ZnInAsSe [R3m, no. 160]; DFT-r2SCAN; lowest zone-center optical phonon frequency (negative if imaginary) 48.23 1/cm; mean κ$_{lat}$ (T = 300 K) 9.503 W/(m K); κ$_L$ (⊥ c, 300 K) 9.230 W/(m K); κ$_{ph}$ ∥ c at 300 K 10.05 W/(m K); Tr(κ$_L$)/3 at 300 K with zero isotopic mass variance 9.628 W/(m K)
RbHgICl$_2$ [Pmmn, no. 59]; r²SCAN+rVV10; electric field gradient (EFG) V$_{zz}$ at rubidium nuclei -1.43 ×10²¹ V/m²; asymmetry parameter of the electric field gradient at Rb 0.45; size of the Rb NMR quadrupolar coupling C$_Q$ 4.60 MHz; highest pure quadrupole resonance frequency of rubidium 2.38 MHz; electric field gradient (EFG) V$_{zz}$ at iodine nuclei 74.4 ×10²¹ V/m²; asymmetry parameter of the electric field gradient at I 0.03
amorphous Sb28Ge19Te32Se21; r²SCAN+rVV10 (remark: a learned potential made the glass; its conductivities tend to be high); Cahill minimum lattice thermal conductivity at 300 K 0.27 W/(m K); high-T Cahill-Watson-Pohl minimum thermal conductivity 0.28 W/(m K); longitudinal sound velocity 2.37 km/s; v$_T$ 1.30 km/s
VMnIrGa [I-4m2, no. 119]; DFT-r2SCAN; electric field gradient (EFG) V$_{zz}$ at vanadium nuclei -1.36 ×10²¹ V/m²; asymmetry parameter of the electric field gradient at V 0.00; size of the V NMR quadrupolar coupling C$_Q$ 1.71 MHz; highest pure quadrupole resonance frequency of vanadium 0.367 MHz; asymmetry parameter of the electric field gradient at Mn 0.00